DFT results

crystal  space group  functional  result
NaBiTi2O6  R3  HSE06  cell volume V (hexagonal axes) 351.6 Å³; number of formula units Z 3
beta-LiAsSe<sub>2</sub>  -  r²SCAN+rVV10  cell volume V (Z = 4) 351.2 Å³; volume per atom 21.95 Å³
Y5Mg24  I-43m  r²SCAN  cell volume V 1426 Å³; number of atoms in the cell 58
CO<sub>2</sub>  No. 60  BEEF-vdW  cell volume V (12 atoms) 196.0 Å³
rhombohedral Bi  No. 166  HSE12s  cell volume V (hexagonal axes) 215.8 Å³; number of atoms in the cell 6
TaNbP2  P-6m2  PBE  cell volume V 64.79 Å³; number of formula units Z 1
LTO La<sub>2</sub>CuO<sub>4</sub>  -  SevenNet-0 (machine-learned potential)  cell volume V (Z = 4) 391.6 Å³
LiHfIrSn  P4mm  r²SCAN  cell volume V (Z = 1) 73.56 Å³
Th<sub>8</sub>C<sub>7</sub>O  No. 225  r²SCAN  cell volume V 1217 Å³; number of formula units Z 4
Lu<sub>2</sub>Ru<sub>3</sub>Si<sub>5</sub>  No. 72  r²SCAN  cell volume V 630.9 Å³; number of atoms in the cell 40; volume per atom 15.77 Å³
Y<sub>2</sub>SeH<sub>4</sub>  No. 166  vdW-DF-C09  cell volume V (hexagonal axes, 21 atoms) 257.2 Å³
C6H20Cl2N2O10  C2/c  rVV10  cell volume V (Z = 4) 1348 Å³